{"compound": "UPu2S5", "space_group": "Pnma", "method": "DFT (r2SCAN)", "energy above the convex hull [meV/atom]": 0.0, "cohesive energy Ec [eV per atom]": 5.39, "total density of states (TDOS) at EF [per eV per atom]": 0.34, "γ_band [mJ/(mol K²)]": 6.40, "ρ_calc [g cm⁻³]": 8.34, "formation enthalpy with spin-orbit coupling [eV per atom]": -2.033}